DFT results

DFT-HSE06 predicts that β1-ThK2F6 has a calculated band gap of 8.92 eV.

rev-vdW-DF2 predicts that 1T-niobium disulfide (space group P-3m1) (-1.5% axial strain along [0001] at fixed cross-section) has a calculated band gap of 0.00 eV. Experiment gives unstrained NbS2 (phase not stated) a band gap of 0 eV (a metal, no gap).